HSE06 + SOC gives Sn$_{3}$As$_{2}$S$_{6}$ in No. 147 a thermopower of the undoped material at 600 K assuming DOS-proportional scattering of 617 μV/K and a thermopower of the undoped material at 900 K assuming DOS-proportional scattering of 407 μV/K.

HSE12s+SOC gives the (100) AlB$_{2}$P$_{2}$As surface in No. 5 (10.3 Å slab) a calculated energy band gap of 1.2 eV.

r²SCAN predicts that FeNiPt$_{2}$ in No. 123 has an interband imaginary permittivity ε″ at 0.5 eV of 48, an interband imaginary permittivity ε″ at 0.75 eV of 39, an interband imaginary permittivity ε″ at 1 eV of 30, an interband imaginary permittivity ε″ at 1.25 eV of 28, an interband imaginary permittivity ε″ at 1.5 eV of 29 and an interband imaginary permittivity ε″ at 2 eV of 28.

r2SCAN+rVV10 gives La$_{2}$MgCoTe in No. 123 a zz component of the Te electric-field-gradient tensor in its principal axis system of 5.95 ×10²¹ V/m² and an electric field gradient asymmetry η at the tellurium nucleus of 0.00.

r2SCAN with HSE06 band edges predicts that Li incorporated on the Zn sublattice in BaZn$_{2}$Si$_{2}$O$_{7}$ in No. 63 (remark: further charges may be stable) has a ZPL (e⁻ capture at q = 0) of 3.82 eV, an E$_{rel}$ (e⁻ capture at q = 0) of 1.30 eV, an avg. phonon energy (e⁻ capture at q = 0) of 74 meV, a lower-bound Huang-Rhys factor for capture of an electron by the defect with charge 0 of 17.6, a classical electron capture barrier for charge state 0 of 1.22 eV and a peak photon energy emitted if electron capture by the 0 charge state is radiative of 2.52 eV.

G0W0+BSE predicts that C$_{6}$H$_{3}$Cl$_{3}$ in No. 15 (biaxially strained by -1.6% in the (001) plane) has an E$_{B}$ of the lowest-lying direct exciton of 1.824 eV and a real part of the complex refractive index at 589 nm with excitonic effects of 1.764.

r2SCAN shifted to the HSE06 gap + SOC gives LiPbPO$_{4}$ in No. 33 an index of refraction along a at a wavelength of 589 nm of 1.89, a b-axis refractive index at 589 nm of 1.90 and a RI at 589 nm (along c) of 1.89.

r²SCAN predicts that Sb incorporated on the W sublattice in WAl$_{12}$ in No. 204 (on 1 of 4 sublattice sites) has a density of states within about 0.4 eV of the Fermi energy of 0.310 states/eV per atom.

vdW-DF-cx predicts that fcc Ti has a bulk modulus B$_{0}$ of 118 GPa. Experiment gives Ti (hcp, P63/mmc) a bulk modulus of 107 GPa (polycrystal).

r2SCAN+rVV10 predicts that hexagonal AlB$_{2}$(0001) on top of tetragonal Zr$_{3}$GeO$_{8}$(001) (remark: this method failed a lab check: work of separation) has a work of separation per unit area of 1.28 J m⁻².

r2SCAN+U+rVV10 predicts that K$_{2}$NiCl$_{4}$ in No. 139 has a net magnetic moment μ of 0.0 Bohr magnetons per atom.

RPBE predicts that the (100) ErAsSe surface in No. 62 has a DFT-RPBE adsorption energy E$_{ads}$ of O of 1.07 eV, an energy of adsorption of CO (GGA-RPBE) of -0.20 eV and a relative adsorption energy E$_{ad}$(O) − E$_{ad}$(CO) at the RPBE level of 1.27 eV.

RPA@r2SCAN gives RuGaGe in No. 216 an E$_{f}$ of 0.0 eV/atom.

SevenNet-l3i5 (machine-learned potential) predicts that LaAu$_{6}$Si$_{2}$ in No. 123 has an atomic volume of 19 Å³ per atom.

r2SCAN+U gives CaFe$_{2}$SnO$_{6}$ in No. 146 an effective density of states in the valence band at 300 K of 6.4e+20 per cm³, a ΔE to next VB (same spin) of 0.00 eV and a separation of the valence-band edges of the two spin channels of 0.19 eV.

GW (G0W0@r2SCAN) predicts that CaBiO$_{3}$ in No. 146 has a calculated direct band gap of 3.49 eV, a quasiparticle weight at the valence band maximum of 0.75, a spectral weight of the quasiparticle peak at the CBM of 0.77, a calculated energy gap including spin-orbit interaction of 3.21 eV and a calculated spin-orbit-corrected direct band-gap energy of 3.48 eV.

r2SCAN + SOC predicts that Ag$_{2}$SO$_{4}$ in No. 121 has a σ/τ (undoped, 900 K) of 0.0014 ×10¹⁸ per Ω m s.

r²SCAN gives Ti$_{5}$Ir$_{4}$Cu in No. 123 an interband imaginary permittivity ε″ at 3 eV of 20 and an interband imaginary permittivity ε″ at 5 eV of 15.

HSE12s predicts that the (10-10) PtCu$_{2}$ surface in No. 164 (9.2 Å slab) (remark: doubtful: it includes the strain energy of another functional's geometry) has a specific surface energy of 1.8 J m⁻².

PET-OMat-S (machine-learned potential) gives Ba$_{2}$CaNAs in No. 123 an atomic volume of 29 Å³ per atom.

r2SCAN+U+rVV10 gives Fe(CO$_{3}$)(O$_{2}$) in No. 1 a ΔE to next VB (same spin) of 0.10 eV.

HSE gives K$_{2}$CaCdP$_{2}$ in No. 72 a calculated direct band gap of 2.07 eV and a calculated energy gap including spin-orbit interaction of 1.82 eV.

r²SCAN gives Ni$_{2}$PdSe$_{4}$ in No. 227 an intraband plasma frequency of 3.31 eV, an rms Fermi velocity ⟨v_F²⟩^(1/2) of 4.08 ×10⁵ m/s, a ρ$_{0}$ × λ of 20.0 ×10⁻¹⁶ Ω m² and a degree of spin polarization of the current of 23 %.

r2SCAN+U gives Ti$_{4}$O$_{3}$F$_{9}$ in No. 5 an atomic volume of 14 Å³ per atom.

r²SCAN predicts that SmRu$_{2}$Si$_{2}$ in No. 139 has an E$_{f}$ of -1.0 eV/atom.

r2SCAN shifted to the HSE06 gap + SOC gives Bi$_{2}$Te$_{3}$ in No. 160 a calculated absorption onset relative to the band gap of 0.05 eV, an E$_{onset}$ (direct absorption, α = 10/μm) of 1.00 eV, a coefficient of direct absorption for 589 nm light of 81 per μm and an ideal solar cell efficiency η (thickness L = 0.5 μm, direct absorption) of 6.9 %.

r2SCAN + SOC gives ZnCrN2 in I-42d a m$_{orb}$(Cr) for M ∥ c of -0.019 Bohr magnetons and an orbital moment per Cr atom (M ∥ a) of -0.023 Bohr magnetons.

rVV10 gives Hg3Ga3TeSe2I3 in P31m an atomic volume of 32 Å³ per atom.

r2SCAN + SOC gives holes in Cd2ZnO3 in Imm2 (remark: The undoped crystal's own electrons and holes change the coefficient by 10 μV/K or more up to 10¹⁸ per cm³ at 300 K, up to 10²⁰ at 600 K and up to 10²⁰ at 900 K, and the second set's often at heavier doping and lower temperature too. Those values, of which some even have their sign reversed, hang on the gap, and on giving electrons and holes the same relaxation time. r2SCAN usually makes a gap too narrow. HSE06 gives these bands a gap of 1.25 eV) an absolute Seebeck coefficient S(T = 300 K) at doping level N = 1e+18 cm⁻³ of 427 μV/K, an absolute Seebeck coefficient S(T = 300 K) at doping level N = 1e+19 cm⁻³ of 451 μV/K, an absolute Seebeck coefficient S(T = 300 K) at doping level N = 1e+20 cm⁻³ of 269 μV/K and an absolute Seebeck coefficient S(T = 300 K) at doping level N = 1e+21 cm⁻³ of 113 μV/K.

r2SCAN+rVV10 with HSE06 band edges gives P63/mmc InSe(0001) on P63mc CdS(10-10) a VBO (InSe relative to CdS) of 0.36 eV and a CBO (InSe relative to CdS) of -0.71 eV.

r²SCAN gives BaScMgPt$_{2}$ in No. 119 a zz component of the Ba electric-field-gradient tensor in its principal axis system of 7.20 ×10²¹ V/m², an electric field gradient asymmetry η at the barium nucleus of 0.00, a magnitude of e²qQ/h at the Ba site of 41.1 MHz, a highest nuclear quadrupole resonance frequency of barium of 20.6 MHz, a zz component of the Sc electric-field-gradient tensor in its principal axis system of 2.45 ×10²¹ V/m² and an electric field gradient asymmetry η at the scandium nucleus of 0.00.

r²SCAN gives Au$_{5}$Al in No. 65 a real part of the dielectric function at 633 nm of -9.3 and an ε$_{2}$ at 633 nm of 8.2.